Simulation summary

1. LuCuO2 in P63/mmc, (10-10) plane strained biaxially by -0.5%: r²SCAN lattice constant c 11.32 Å, density 7.807 g/cm³, mean distance to the nearest neighbour 1.912 Å, shortest distance from Lu to its first shell of neighbours 2.224 Å, longest distance from Lu to its first shell of neighbours 2.231 Å, strain normal to the (10-10) plane 0.424 %